| formula | symmetry | case | theory | result | measured |
|---|---|---|---|---|---|
| Li2CaGeO4 | I-42m, #121 | - | HSE06 hybrid DFT | calculated electronic band gap 6.21 eV | - |
| KBaInBr4 | I212121, #24 | - | r²SCAN with spin-orbit coupling | r2SCAN spin splitting at the valence band maximum 14 meV; r2SCAN spin splitting at the conduction band minimum 3 meV; valley splitting energy at the top of the valence band with the r2SCAN meta-GGA 0.000 meV | - |
| K3H | P-3m1, #164 | - | r²SCAN+rVV10 | cell volume per atom 45.4 Å^3/atom | - |
| NiRuF6 | R-3 | - | r²SCAN+rVV10 | magnetic energy difference ΔE = E_other − E_FM (lowest-energy other order) -19.8 meV per magnetic atom | - |
| ordered NaMg0.5Zn0.5P | Ibam, #72 | - | r²SCAN+rVV10 with independent particles and r²SCAN+rVV10's gap | electronic contribution to the relative permittivity at the independent-particle level 7.60; spread of the absorption onset energy E_onset between polarisations 0.40 eV | - |
| ordered Na1.6Li0.4O | R-3m, #166 | - | r2SCAN meta-GGA | theoretical density 2.40 g/cm³; energy relative to competing phases 40 meV per atom; cohesive energy of the solid 3.17 eV/atom | - |
| 2H-SnS2 | P-3m1 | sheet, 2 layers | PBE+D3(BJ) | energy of cleavage 0.34 J/m^2 | - |
| double perovskite Sr2YbNbO6 | - | - | r2SCAN meta-GGA | ΔH_f -3.29 eV/atom | - |
| inverse spinel NiFe2O4 | Imma, #74 | - | r²SCAN+U | theoretical density 5.17 g/cm³; energy relative to competing phases 121 meV per atom | NiFe2O4 (spinel, Fd-3m): density = 5.268 g/cm³ |
| GaAlNP | R3m, #160 | (11-20) slab, thickness t = 7.0 Å | DFT (PBE) | surface formation energy 0.35 J/m^2 | - |
| LiBa2CuAs2 | P-6m2, #187 | - | r²SCAN+rVV10 | cell volume per atom 25.6 Å^3/atom | - |
| C3H3S2Br | Fmm2, #42 | - | r²SCAN+D4 | net spin moment 0.00 μB per atom | - |